Simulation summary

TlIn5S8 (Cm); DFT-r2SCAN; volume 24.1 Å^3/atom
ThTe (thorium monotelluride) (Fm-3m), (100) facet; r2SCAN+rVV10; workfunction 2.90 eV
LuOI (P4/nmm); PBE+D3(BJ); low-frequency dielectric constant 14.6
LiGaSi (P-6m2); DFT-r2SCAN; heat of formation -0.24 eV atom⁻¹